Simulation summary

formula	space group	theory	result	measured
calcium magnesium orthosilicate	C2/c	r2SCAN meta-GGA	density 3.30 g/cm³; cohesive energy 6.00 eV/atom	CaMgSiO4 (monticellite, Pnma): density = 3.1 g/cm³
Ag1 Cu1 O2	P21/c	r2SCAN meta-GGA	density 7.30 g/cm³; cohesive energy 3.60 eV/atom	-
O3 Sb1 Tl1	P-31c	r2SCAN meta-GGA	density 6.79 g/cm³; energy above competing phases -101 meV/atom; cohesive energy 4.03 eV/atom	-
vanadium dioxide	Imma	r2SCAN+U	density 4.17 g/cm³; energy above competing phases 23 meV/atom; states at Fermi level 0.04 per eV per atom	VO2 (P21/c): density = 4.654 g/cm³
VH2	I4/mmm	r2SCAN meta-GGA	density 4.44 g/cm³; energy above competing phases -121 meV/atom; cohesive energy 3.40 eV/atom; states at Fermi level 0.41 per eV per atom	VH2 (Fm-3m): density = 4.55 g/cm³, cohesive energy = 3.42 eV per atom
H5 K1 Mn2	P-62m	r2SCAN meta-GGA	density 2.66 g/cm³; energy above competing phases 67 meV/atom; cohesive energy 2.45 eV/atom	-
K1 Sn1 Y1	P4/nmm	r2SCAN meta-GGA	density 3.43 g/cm³; cohesive energy 3.26 eV/atom	-
Sr2AlAsO6	Fm-3m	r2SCAN meta-GGA	density 5.77 g/cm³; energy above competing phases 115 meV/atom	-
Na1 O2 Ru1	C2/m	r2SCAN meta-GGA	density 6.02 g/cm³; energy above competing phases 55 meV/atom; cohesive energy 4.57 eV/atom; states at Fermi level 0.11 per eV per atom	-
MoZn3	P63/mmc	DFT (PBEsol)	density 8.726 g/cm³; mean distance to the nearest neighbour 2.672 Å; lattice constant a 5.352 Å; lattice constant c 4.481 Å; mean distance from the Zn site to its 12 nearest neighbours 2.699 Å	-
Si3 Ti4 W1	P-31m	r2SCAN meta-GGA	density 6.30 g/cm³; energy above competing phases -9 meV/atom; cohesive energy 5.83 eV/atom; states at Fermi level 0.46 per eV per atom	-
zirconium tin carbide MAX phase	P63/mmc	r2SCAN meta-GGA	density 7.19 g/cm³; energy above competing phases -18 meV/atom; cohesive energy 6.44 eV/atom; states at Fermi level 0.39 per eV per atom	density = 7.16 g/cm³ (211 MAX phase, theoretical density from lattice parameters)
Al2 C1 Co2 Y1	P4/mmm	r2SCAN meta-GGA	density 5.51 g/cm³; energy above competing phases 221 meV/atom; cohesive energy 5.02 eV/atom; states at Fermi level 0.37 per eV per atom	-
tungsten(VI) oxide	P6mm	DFT (PBE)	density 6.17 g/cm³; energy above competing phases 13 meV/atom; cohesive energy 6.60 eV/atom	WO3 (P21/c): density = 7.16 g/cm³, cohesive energy = 2439.8 kJ/mol, or 6.3217 eV per atom (enthalpy of atomisation at 298.15 K)
RaHgPo2	I4/mcm	r2SCAN+rVV10	density 9.48 g/cm³; cohesive energy 2.72 eV/atom	-
Al3 B8 Fe8 Hg2	Immm	r2SCAN meta-GGA	density 8.01 g/cm³; cohesive energy 4.88 eV/atom; states at Fermi level 0.187 per eV per atom	-
FeB-type YNi	-	DFT (PBE)	density 6.04 g/cm³; energy above competing phases -49 meV/atom; cohesive energy 4.92 eV/atom; states at Fermi level 0.80 per eV per atom	-
Au2 Si2 Sr1	I4/mmm	r2SCAN meta-GGA	density 8.99 g/cm³; states at Fermi level 0.30 per eV per atom	-
P1 Tc1	P63/mmc	r2SCAN meta-GGA	density 7.62 g/cm³; energy above competing phases 181 meV/atom; cohesive energy 5.27 eV/atom; states at Fermi level 0.67 per eV per atom	-
Mo3 S3 Se1	R-3	r2SCAN+rVV10	density 5.74 g/cm³; energy above competing phases 46 meV/atom; cohesive energy 5.03 eV/atom; states at Fermi level 0.58 per eV per atom	-
Cr1 Ge1 Te2	P4/mmm	r2SCAN+rVV10	density 6.43 g/cm³; energy above competing phases 140 meV/atom; cohesive energy 3.38 eV/atom; states at Fermi level 0.24 per eV per atom	-
Na2TlVO4	I-42m	r2SCAN meta-GGA	density 4.93 g/cm³; cohesive energy 4.64 eV/atom	-
Al1 Cu2 Pt1	P-3m1	DFT (PBEsol)	density 10.93 g/cm³; mean distance to the nearest neighbour 2.567 Å; lattice constant a 2.721 Å; lattice constant c 8.271 Å; mean distance from the Pt site to its 12 nearest neighbours 2.689 Å	-
Al2 B1 Pt5	Cmmm	DFT (PBE)	density 15.29 g/cm³; energy above competing phases 115 meV/atom; cohesive energy 5.67 eV/atom; states at Fermi level 0.29 per eV per atom	-
gadolinium oxyhydroxide	Pnma	r2SCAN meta-GGA	density 7.76 g/cm³; energy above competing phases 102 meV/atom; cohesive energy 5.69 eV/atom	-
Cl6 Lu1 Na1 Rb2	I4/m	DFT (PBE)	density 3.19 g/cm³; energy above competing phases -11 meV/atom; cohesive energy 3.67 eV/atom	-
Be4 Li1 P1 Se3	P3m1	r2SCAN meta-GGA	density 3.33 g/cm³; cohesive energy 3.77 eV/atom	-
Ta2B	I4/mcm	r2SCAN meta-GGA	density 15.19 g/cm³; energy above competing phases 31 meV/atom; cohesive energy 7.95 eV/atom; states at Fermi level 0.44 per eV per atom	density = 15.18 g/cm³ (C16, X-ray density)
Ba2 Cl1 Lu1 O3	P4/nmm	r2SCAN meta-GGA	density 6.36 g/cm³; energy above competing phases -16 meV/atom; cohesive energy 5.88 eV/atom	-
CsScO2	R-3m	r2SCAN meta-GGA	density 5.40 g/cm³; energy above competing phases 121 meV/atom; cohesive energy 5.39 eV/atom	-
As2 Cs1 Tc2	I4/mmm	r2SCAN meta-GGA	density 6.61 g/cm³; cohesive energy 4.16 eV/atom; states at Fermi level 0.49 per eV per atom	-
Ba4 Cu3 O12 Re1	P3m1	r2SCAN meta-GGA	density 6.91 g/cm³; energy above competing phases 63 meV/atom; cohesive energy 5.01 eV/atom	-